crystal & symmetry & functional & largest lasting moment of a d shell in the paramagnet [μB] & largest instantaneous moment of a d shell [μB] \\
\hline
RuIrCo & I4mm & PBEsol+DMFT & 0.445 & 1.583 \\